DFT results

GaBa2SbS5 (space group Pnma, no. 62), (010) surface, terminated by Ba over S / r²SCAN+rVV10 / outward shift δz of outer Ba atoms with respect to mid-slab -0.39 Å
VBaS3 (space group Cc, no. 9), (010) surface, terminated by S over Ba / DFT (r2SCAN) / outward shift δz of outer S atoms with respect to mid-slab 0.06 Å
HfNiCuSi2 (space group I-4m2), (001) surface, ending in half a plane of NiCu over Si / DFT (r2SCAN) / outward shift δz of outer Ni atoms with respect to mid-slab -0.50 Å / outward shift δz of outer Cu atoms with respect to mid-slab -0.41 Å
Sn3NiBa (space group I4mm, no. 107), (100) surface, terminated by Sn3NiBa over Sn3NiBa / DFT (r2SCAN) / outward shift δz of outer Ba atoms with respect to mid-slab 0.11 Å / outward shift δz of outer Ni atoms with respect to mid-slab -0.33 Å / outward shift δz of outer Sn atoms with respect to mid-slab 0.04 Å
C4H16I4N2O2Pb (space group P21/c), (001) surface, ending in I (out of HI) over H, H (out of HI) and H / r²SCAN+rVV10 / outward shift δz of outer I atoms with respect to mid-slab -0.35 Å
CrInZnS4 (space group Imma, no. 74), (110) surface, terminated by a half layer of Zn over S / DFT (r2SCAN) / outward shift δz of outer Zn atoms with respect to mid-slab -1.35 Å
HoFeO3 (space group Pnma), (001) surface, ending in O over 2 O and Ho / r²SCAN+U / outward shift δz of outer O atoms with respect to mid-slab -1.31 Å
Ta2PtS6 (space group C2/m), (40-1) surface, ending in S over S, Ta, S and Pt / r²SCAN+rVV10 / outward shift δz of outer S atoms with respect to mid-slab -0.65 Å
Cu3Mn (space group I4/mmm, no. 139), (101) surface, terminated by a half layer of Cu over Cu and Mn / DFT (r2SCAN) / outward shift δz of outer Cu atoms with respect to mid-slab -0.18 Å
U2N2Se (space group P-3m1, no. 164), (10-10) surface, terminated by a half layer of UN over a half layer of UN and Se / DFT (r2SCAN) / outward shift δz of outer U atoms with respect to mid-slab -0.18 Å / outward shift δz of outer N atoms with respect to mid-slab -0.16 Å
ZnRhMg2 (space group Cmcm, no. 63), (100) surface, terminated by Mg over RhZn / DFT (r2SCAN) / outward shift δz of outer Mg atoms with respect to mid-slab -0.13 Å
orthorhombic RuZrP, (001) surface, terminated by Ru over P / DFT (r2SCAN) / outward shift δz of outer Ru atoms with respect to mid-slab -0.32 Å
ZnTiN2 (space group Pna21), (010) surface, ending in ZnTiN2 over ZnTiN2, pattern: 1 of 2 that end so / DFT (r2SCAN) / outward shift δz of outer N atoms with respect to mid-slab -0.03 Å / outward shift δz of outer Ti atoms with respect to mid-slab 0.01 Å / outward shift δz of outer Zn atoms with respect to mid-slab -0.31 Å
Fe4BaO7 (space group P63/m, no. 176), (10-11) surface, terminated by a half layer of O over Ba (out of BaO2), 2 O (out of BaO2), Fe, Fe, O, a half layer of O and Fe / r²SCAN+U / outward shift δz of outer O atoms with respect to mid-slab 0.08 Å
In4PdRh3 (space group R-3m, no. 166), (10-11) surface, terminated by a half layer of Pd over In / DFT (r2SCAN) / outward shift δz of outer Pd atoms with respect to mid-slab -0.35 Å
Al2ZnAg (space group R-3m, no. 166), (10-14) surface, terminated by Al2ZnAg over Al2ZnAg / DFT (r2SCAN) / outward shift δz of outer Al atoms with respect to mid-slab 0.00 Å / outward shift δz of outer Zn atoms with respect to mid-slab -0.02 Å / outward shift δz of outer Ag atoms with respect to mid-slab 0.13 Å
GaMnGe (space group P4/nmm, no. 129), (111) surface, terminated by GaGe over 2 Mn / DFT (r2SCAN) / outward shift δz of outer Ga atoms with respect to mid-slab -0.19 Å / outward shift δz of outer Ge atoms with respect to mid-slab -0.09 Å
L12 InAg3, (100) surface, terminated by a half layer of AgIn over 2 Ag / DFT (r2SCAN) / outward shift δz of outer Ag atoms with respect to mid-slab -0.29 Å / outward shift δz of outer In atoms with respect to mid-slab -0.20 Å
VH2 (space group I4/mmm, no. 139), (110) surface, terminated by a half layer of V over 2 H / DFT (r2SCAN) / outward shift δz of outer V atoms with respect to mid-slab -0.71 Å
AuMn2 (space group I4/mmm, no. 139), (110) surface, terminated by AuMn2 over AuMn2 / DFT (r2SCAN) / outward shift δz of outer Mn atoms with respect to mid-slab 0.00 Å / outward shift δz of outer Au atoms with respect to mid-slab -0.02 Å
Ba3CaO4 (space group Amm2), (010) surface, ending in half a plane of Ba over O / DFT (r2SCAN) / outward shift δz of outer Ba atoms with respect to mid-slab -0.26 Å
NiLa2Ba2Te2O12 (space group R-3, no. 148), (01-12) surface, terminated by LaO over O / r²SCAN+U / outward shift δz of outer La atoms with respect to mid-slab -0.16 Å / outward shift δz of outer O atoms with respect to mid-slab -0.23 Å
Sr3BaO4 (space group Pm-3m, no. 221), (110) surface, terminated by a half layer of Sr2O2 over BaSrO2 / DFT (r2SCAN) / outward shift δz of outer Sr atoms with respect to mid-slab -0.31 Å / outward shift δz of outer O atoms with respect to mid-slab -0.29 Å
MnGe2F6 (space group P21/c, no. 14), (10-1) surface, terminated by F over F and F / r²SCAN+U / outward shift δz of outer F atoms with respect to mid-slab -0.45 Å